## Sr<sub>3</sub>RuO<sub>6</sub> (R-3, no. 148), temp. 600 K
r2SCAN results
cubic force at classical thermal amplitudes (% of harmonic): 23
percent of heat-carrying phonon scattering due to four-phonon processes: 8
coherence contribution to lattice thermal conductivity in percent: 19

## K3GeO3(NH2) (P-1), at 300 K
r2SCAN results
cubic force at classical thermal amplitudes (% of harmonic): 20
percent of heat-carrying phonon scattering due to four-phonon processes: 14
coherence contribution to lattice thermal conductivity in percent: 33

## Ca3MoO6 (P21/c), at 300 K
r2SCAN results
cubic force at classical thermal amplitudes (% of harmonic): 16
percent of heat-carrying phonon scattering due to four-phonon processes: 21
coherence contribution to lattice thermal conductivity in percent: 32

## BiAlB2O6 (C2), absolute temperature 300 K
r2SCAN results
cubic force at classical thermal amplitudes (% of harmonic): 14

## LaCrS<sub>3</sub> (Pnma, no. 62), temp. 300 K
r2SCAN results
cubic force at classical thermal amplitudes (% of harmonic): 15
percent of heat-carrying phonon scattering due to four-phonon processes: 4
coherence contribution to lattice thermal conductivity in percent: 3

## YbBi<sub>2</sub>O<sub>4</sub>Br (P4/mmm, no. 123), temp. 600 K
r2SCAN results
cubic force at classical thermal amplitudes (% of harmonic): 21
percent of heat-carrying phonon scattering due to four-phonon processes: 16
coherence contribution to lattice thermal conductivity in percent: 10

## Ca3AsBr3 (Pm-3m), absolute temperature 300 K
r²SCAN+rVV10 results
cubic force at classical thermal amplitudes (% of harmonic): 19
percent of heat-carrying phonon scattering due to four-phonon processes: 31
coherence contribution to lattice thermal conductivity in percent: 10

## C<sub>8</sub>H<sub>4</sub>CuN<sub>4</sub>NiS<sub>4</sub> (P4<sub>2</sub>/mmc, no. 131), temp. 300 K
r²SCAN+rVV10 results
cubic force at classical thermal amplitudes (% of harmonic): 12
percent of heat-carrying phonon scattering due to four-phonon processes: 17